{"compound": "C13H12O4", "space_group": "No. 4", "method": "r2SCAN+rVV10", "nearest-neighbour bond length d(H–O) [Å]": 0.98, "nearest-neighbour bond length d(C–H) [Å]": 1.08, "nearest-neighbour bond length d(C–O) [Å]": 1.21, "C–C nearest-neighbor distance [Å]": 1.33}
{"compound": "GaN", "system": "Zn–As complex (Zn(Ga)–As(N))", "method": "r2SCAN meta-GGA", "remark": "As_N–Zn_Ga can rearrange into a lower defect", "lowest energy found at a separation of 3.23 Å relative to the nearest-neighbor pair (charge state -1) [eV]": -0.01, "lowest energy found at a separation of 3.73 Å relative to the nearest-neighbor pair (charge state -1) [eV]": 0.09, "lowest energy found at a separation of 3.74 Å relative to the nearest-neighbor pair (charge state -1) [eV]": 0.09, "lowest energy found at a separation of 4.54 Å relative to the nearest-neighbor pair (charge state -1) [eV]": 0.12}